First-principles data

rev-vdW-DF2 gives HfZr3STe7 in P3m1 a near-Fermi-level density of states (DOS, window half-width ≈ 0.4 eV) of 0.278 states/eV per atom.
HSEsol+SOC gives La$_{2}$Ag$_{3}$Al$_{4}$Ge in No. 115 a near-Fermi-level density of states (DOS, window half-width ≈ 0.2 eV) of 0.329 states/eV per atom.